Computed values

Q: What does r²SCAN+rVV10 give for Gd2O2Te (I4/mmm)?
A: The net magnetic moment per f.u. is 0.00 μ_B.